DFT results

β-chromic phosphate
functional: r2SCAN+U
free path beyond which half of the heat is carried at 300 K by the Boltzmann equation in r2SCAN+U: 74.4 nm
share of the heat-carrying phonons' scattering that is by four-phonon collisions at 300 K by the Boltzmann equation in r2SCAN+U: 2.9 %
share of the lattice thermal conductivity in r2SCAN+U at 300 K that is left in grains of 50 nm: 41.3 %

ZrWO4 (space group I41/amd)
functional: r2SCAN+U
free path beyond which half of the heat is carried at 300 K by the Boltzmann equation in r2SCAN+U: 30.1 nm
share of the heat-carrying phonons' scattering that is by four-phonon collisions at 300 K by the Boltzmann equation in r2SCAN+U: 3.6 %

Cu5V2O10 (space group P21/c)
functional: r2SCAN+U
free path beyond which half of the heat is carried at 300 K by the Boltzmann equation in r2SCAN+U: 6.8 nm
share of the heat-carrying phonons' scattering that is by four-phonon collisions at 300 K by the Boltzmann equation in r2SCAN+U: 21.2 %

wolframite-type manganese(II) molybdate (space group P2/c)
functional: r2SCAN+U
free path beyond which half of the heat is carried at 300 K by the Boltzmann equation in r2SCAN+U: 11.5 nm
share of the heat-carrying phonons' scattering that is by four-phonon collisions at 300 K by the Boltzmann equation in r2SCAN+U: 5.9 %
share of the lattice thermal conductivity in r2SCAN+U at 300 K that is left in grains of 50 nm: 73.2 %

LuWO4 (space group P2/c)
functional: r2SCAN+U
free path beyond which half of the heat is carried at 300 K by the Boltzmann equation in r2SCAN+U: 34.3 nm
share of the heat-carrying phonons' scattering that is by four-phonon collisions at 300 K by the Boltzmann equation in r2SCAN+U: 4.5 %

CaMo2O4 (space group Fd-3m)
functional: r2SCAN+U
free path beyond which half of the heat is carried at 300 K by the Boltzmann equation in r2SCAN+U: 61.2 nm
share of the heat-carrying phonons' scattering that is by four-phonon collisions at 300 K by the Boltzmann equation in r2SCAN+U: 13.0 %
rise in the lattice thermal conductivity in r2SCAN+U at 300 K with one isotope of each element: 3.2 %